Simulation summary

AgI2Br4 [P1] was studied in r2SCAN+rVV10, where its width of hyperbolic range equals 0.81 eV and its mean interband ε2 from 800 to 2500 nm equals 7.8.

ordered Hf₀.₇₅Zr₀.₂₅S₂ [R3̄m, No. 166] was studied in r2SCAN+rVV10, where its mean electron mass equals 0.57 electron masses.

Within r2SCAN and r2SCAN+rVV10, palladium phosphide sulfide (PdPS) [Pbcn, No. 60] is found to have a highest polar longitudinal frequency of 491 cm-1.

Within PET-OMAD-S (machine-learned potential), Ir2PdZn4 [I4/mmm] is found to have a volume of 15 Å³ per atom.

Within DFT (r2SCAN), V₆RhSi [Pm3̄, No. 200] is found to have a nearest neighbours (V–V) of 2.34 Å, a nearest neighbours (V–Si) of 2.63 Å and a nearest neighbours (V–Rh) of 2.64 Å.

Within r2SCAN shifted to the HSE06 gap, LiNd₃SiS₇ [P6₃, No. 173] (remark: 4f levels left out) is found to have an onset of direct absorption at 1 per μm of 3.30 eV, a theoretical onset above band gap of 0.55 eV, an onset of direct absorption at 10 per μm of 3.67 eV, a direct absorption at 589 nm of 0.00 per μm and an efficiency of an ideal solar cell 0.5 μm thick by direct absorption of 3.2 %.

Within r2SCAN shifted to the HSE06 gap, Cs₂RuCl₂F₄ [Fmmm, No. 69] is found to have a theoretical onset above band gap of 1.36 eV, an onset of direct absorption at 10 per μm of 4.44 eV, a direct absorption at 589 nm of 0.00 per μm and an efficiency of an ideal solar cell 0.5 μm thick by direct absorption of 0.6 %.

Within DFT (r2SCAN), LaGeSbO₆ [P312, No. 149] is found to have a shear modulus of 64.1 GPa, a Young's modulus of 169 GPa, a Poisson ratio of 0.32, a density of 5.97 g/cm³, a hydrostatic bulk modulus of 149 GPa and a universal anisotropy index of 0.99.

Within GAM, C8H7BrO2 [P-1] (at 2 GPa) (remark: doubtful) is found to have a hole mass (harmonic mean over directions) of 2.551 m_e.

Within Boltzmann equation in the hybrid HSE06, tungsten(VI) oxide (WO₃) [P3̄c1, No. 165] (temperature: 300) is found to have a mean lattice thermal conductivity at 300 K by the Boltzmann equation in HSE06 of 5.40 W/(m K), a lattice thermal conductivity in its worst direction at 300 K by the Boltzmann equation in HSE06 of 3.81 W/(m K), a ratio of the best direction's lattice thermal conductivity to the worst's at 300 K by the Boltzmann equation in HSE06 of 2.25, a mean width of the phonons, as a share of their frequency, at 300 K by the Boltzmann equation in HSE06 of 1.70 % and a share of the lattice thermal conductivity that is tunnelling between modes at 300 K by the Boltzmann equation in HSE06 of 12.22 %.

A palladium antisite on the copper site in CuPdSbS₃ [P2₁2₁2₁, No. 19] was studied in r2SCAN with HSE06 band edges, where its emission width at 300 K (hole capture at charge -1) equals 0.19 eV.

Sc2AsTe [R-3m] was studied in DFT (r2SCAN), where its lattice constant a equals 3.981 Å, its lattice constant c equals 20.05 Å, its density equals 5.293 g/cm³, its mean distance to the nearest neighbour equals 2.777 Å, its shortest distance from Sc to its first shell of neighbours equals 2.706 Å and its longest distance from Sc to its first shell of neighbours equals 2.991 Å.

Rb₂KUF₆ [P2₁/c, No. 14] was studied in r2SCAN+U, where its magnetisation equals 0.17 T.

RhPS4 [P-1] was studied in hybrid DFT (HSE06), where its electronic permittivity equals 6.33, its refractive index equals 2.52, its birefringence equals 1.004, its reflectance below the gap equals 0.186 and its electronic polarisability equals 19.7 Å³ per formula unit.

YScZr₂P₄ [P2/m, No. 10] was studied in DFT (r2SCAN), where its states at the Fermi level equals 0.40 per eV per atom.

Holes in Ag2HgSiSe2S2 [C2] was studied in HSE06 + SOC, where its Seebeck coefficient at 300 K (doping 1e+18 per cm³) equals 553 μV/K, its Seebeck coefficient at 300 K (doping 1e+19 per cm³) equals 357 μV/K, its Seebeck coefficient at 300 K (doping 1e+20 per cm³) equals 177 μV/K and its Seebeck coefficient at 300 K (doping 1e+21 per cm³) equals 61 μV/K.